Calculated properties

tetragonal SrLaY₂Fe [#123]; DFT (r2SCAN); unit cell volume: 170.7 Å³; number of atoms in the cell: 5
tetragonal TiMoCu₂ [#99]; DFT (PBEsol); unit cell volume: 54.67 Å³; number of atoms in the cell: 4; volume per atom: 13.67 Å³
cubic Cs₂GeF₆ [#225]; DFT (r2SCAN); volume of the unit cell: 725.4 Å³; number of formula units Z: 4
tetragonal Pb₂ZrHfO₆ [#123]; DFT (r2SCAN); unit-cell volume (10 atoms): 141.0 Å³
rhombohedral CoAl [#166]; DFT (PBEsol); unit cell volume (hexagonal axes): 72.15 Å³; number of atoms in the cell: 6
RbF [P63/mmc]; DFT (PBE); unit cell volume (4 atoms): 114.0 Å³; volume per atom: 28.51 Å³
Na6Sr3P4S16 [R3m]; DFT (r2SCAN); cell volume (hexagonal axes, Z = 3): 2015 Å³; volume per atom: 23.16 Å³
NaAuI6 [P-1]; PBEsol+U; conventional cell volume: 329.5 Å³; number of atoms in the cell: 8
orthorhombic CoNi₃Cu₂Sn₂ [#69]; WC; cell volume V: 410.1 Å³; number of formula units Z: 4
V4Cr3 [Cm]; r²SCAN+rVV10; volume of the unit cell: 171.3 Å³; number of formula units Z: 2
InTlBi2 [I-42d]; DFT (PBEsol); unit cell volume (Z = 4): 625.6 Å³
bcc Ru; MS-PBEl; volume of the conventional unit cell (2 atoms): 27.79 Å³
monoclinic ZrTiVO₆ [#14]; r²SCAN+U; cell volume V (36 atoms): 376.2 Å³
rhombohedral SnP₂S₆ [#146]; DFT (r2SCAN); unit cell volume (hexagonal axes, Z = 3): 647.2 Å³; volume per atom: 23.97 Å³
orthorhombic Cr₆FeCo₅ [#71]; DFT (PBEsol); conventional cell volume: 264.3 Å³; number of atoms in the cell: 24
monoclinic BiP₃S₆ [#11]; r²SCAN+D3(BJ); conventional cell volume (Z = 2): 437.9 Å³; volume per atom: 21.90 Å³
orthorhombic BC₂N [#17]; MACE-MPA-0 (machine-learned potential); cell volume (8 atoms): 47.81 Å³
ZrSe2S6 [C2/m]; HSE06+D3(BJ); volume of the unit cell (18 atoms): 376.7 Å³
Lu6In5TiO18 [Cm]; r²SCANh; unit cell volume: 799.8 Å³; number of formula units Z: 2
hexagonal Zr₄SiC₂ [#194]; DFT (r2SCAN); unit cell volume: 233.8 Å³; number of formula units Z: 2; volume per atom: 16.70 Å³
hexagonal HfBr₃ [#193]; r²SCAN+rVV10; unit cell volume (Z = 2): 238.8 Å³; volume per atom: 29.85 Å³
monoclinic Sc₄CoRh₅Sn₄ [#6]; DFT (PBEsol); cell volume V (Z = 1): 245.5 Å³
rhombohedral Hf₂Si₃C₅ [#160]; DFT (PBEsol); unit cell volume (hexagonal axes): 386.0 Å³; number of formula units Z: 3; volume per atom: 12.87 Å³
rhombohedral Ga₅As₃Sb₂ [#160]; DFT (PBEsol); unit cell volume (hexagonal axes): 768.5 Å³; number of formula units Z: 3
orthorhombic TiW₂NbSi₄ [#25]; BLYP (remark: doubtful: it relaxed to a cell whose proportions differ from the given one's by over 8%); volume of the unit cell: 128.4 Å³; number of atoms in the cell: 8
rhombohedral InAl₃PSb₃ [#160]; HSE12s; unit cell volume (hexagonal axes): 678.7 Å³; number of formula units Z: 3
ZrTiTe4 [P2/m]; HSE06+D3(BJ); conventional cell volume: 156.5 Å³; number of formula units Z: 1; volume per atom: 26.08 Å³
Zr6GeBi2 [P-6]; DFT (r2SCAN); cell volume (9 atoms): 205.7 Å³
FeSi-type RuSi [#198]; SevenNet-0 (machine-learned potential); unit cell volume (8 atoms): 103.7 Å³
CaMgAg5 [I-4m2]; DFT (PBEsol); volume of the unit cell: 268.5 Å³; number of atoms in the cell: 14
orthorhombic Pr₃Nd₂Pt₂Bi [#33]; DFT (r2SCAN); unit cell volume: 947.2 Å³; number of formula units Z: 4
B7N5P2 [R3m]; PET-OMat-S (machine-learned potential); conventional cell volume (hexagonal axes): 311.7 Å³; number of atoms in the cell: 42